Computed values

We ran r2SCAN+SOC on Cd4SSe2Te [R3m] and found that its unit cell volume (hexagonal axes, 24 atoms) is 706.1 Å³. When rhombohedral MgCd6S3Se4 [R3m] is calculated with PET-OMAD-S (machine-learned potential), the unit cell volume (hexagonal axes, Z = 3) is 878.1 Å³. We ran HSE06 on monoclinic lead titanate (PbTiO3) [C2/m] and found that its unit cell volume is 285.1 Å³ and its number of formula units Z is 4. When CuAu-I ordered InGaAs2 [P-4m2] is calculated with rSCAN, the unit cell volume is 102.1 Å³ and the number of formula units Z is 1. When orthorhombic Fe2Ni [Cmcm] is calculated with PBE, the unit cell volume is 137.7 Å³ and the number of formula units Z is 4. When ScVO4 [Cmcm] is calculated with r2SCAN, the unit cell volume is 312.2 Å³, the number of atoms in the cell is 24 and the volume per atom is 13.01 Å³. When ζ′-Au5Sn is calculated with r2SCAN, the unit cell volume (hexagonal axes) is 331.6 Å³, the number of formula units Z is 3 and the volume per atom is 18.42 Å³. When orthorhombic CrNiSi [Imma] is calculated with r2SCAN, the unit cell volume is 143.4 Å³ and the number of formula units Z is 4. We ran rev-vdW-DF2 on trigonal Pd2AuTe6 [P-31m] and found that its unit cell volume (9 atoms) is 227.1 Å³ and its volume per atom is 25.23 Å³. We ran r2SCAN+rVV10 on tetragonal HgCd3Te4 [I-42m] and found that its unit cell volume is 554.1 Å³, its number of atoms in the cell is 16 and its volume per atom is 34.63 Å³. When Fe5Ti3O12 [P1] is calculated with r2SCAN+U, the unit cell volume is 209.8 Å³ and the number of atoms in the cell is 20. When rhombohedral NaCu3S3 [R-3] is calculated with r2SCAN, the unit cell volume (hexagonal axes) is 756.0 Å³ and the number of formula units Z is 6. We ran PBE on Ru5Rh [P-3m1] and found that its unit cell volume (Z = 2) is 166.0 Å³. We ran r2SCANh on monoclinic Ag8ScGa7O16 [C2/m] and found that its unit cell volume is 774.4 Å³ and its number of formula units Z is 2. We ran r2SCAN+rVV10 on tetragonal lithium calcium germanate (Li2CaGeO4) [I-42m] and found that its unit cell volume (16 atoms) is 170.6 Å³. We ran PET-OMat-S (machine-learned potential) on W3Mo5 [Im-3m] and found that its unit cell volume (16 atoms) is 254.9 Å³. When orthorhombic TiMoH3 [Cmme] is calculated with r2SCAN, the unit cell volume is 162.4 Å³ and the number of atoms in the cell is 20. We ran r2SCAN+U on orthorhombic RbLiFe2O4 [Pna21] and found that its unit cell volume is 484.8 Å³ and its number of formula units Z is 4. We ran r2SCAN on rhombohedral Al4B3P3As4 [R3m] and found that its unit cell volume (hexagonal axes) is 755.1 Å³ and its number of atoms in the cell is 42. We ran PBEsol on monoclinic Sn3TeSeI2 [Cm] and found that its unit cell volume is 483.9 Å³ and its number of atoms in the cell is 14. We ran r2SCAN on L12 Ni3Pt and found that its unit cell volume is 47.56 Å³ and its number of atoms in the cell is 4. We ran r2SCAN on Ca2CuGe2 [C2/m] and found that its unit cell volume (20 atoms) is 424.0 Å³. When Rh2CoSn [I4/mmm] is calculated with r2SCAN, the unit cell volume (8 atoms) is 117.6 Å³. We ran r2SCAN on wurtzite-derived Zn2PN3 and found that its unit cell volume is 250.6 Å³ and its number of atoms in the cell is 24. When hexagonal PdBi [P63/mmc] is calculated with PBE, the unit cell volume is 93.08 Å³, the number of formula units Z is 2 and the volume per atom is 23.27 Å³. When tetragonal Mn3FeRh12 [P4/mmm] is calculated with r2SCAN, the unit cell volume is 218.4 Å³ and the number of formula units Z is 1. We ran MACE-MPA-0 (machine-learned potential) on orthorhombic YScAl2N4 [Pmmm] and found that its unit cell volume (8 atoms) is 89.59 Å³ and its volume per atom is 11.20 Å³. We ran PET-OMat-S (machine-learned potential) on tetragonal SrMgZnSi2 [P42/mmc] and found that its unit cell volume is 210.3 Å³ and its number of formula units Z is 2. We ran rVV10 on tetragonal Ca2CrO3Br [P4/nmm] (remark: not the ground state) and found that its unit cell volume (Z = 2) is 218.3 Å³. When cubic boron arsenide [F-43m] is calculated with HSE06+D3, the unit cell volume (8 atoms) is 105.4 Å³. We ran RPBE on tetragonal Ga2AlNSb2 [I-4m2] and found that its unit cell volume is 282.5 Å³, its number of formula units Z is 2 and its volume per atom is 23.54 Å³. When orthorhombic Li2Al [Cmcm] is calculated with OFR2, the unit cell volume (Z = 4) is 194.5 Å³.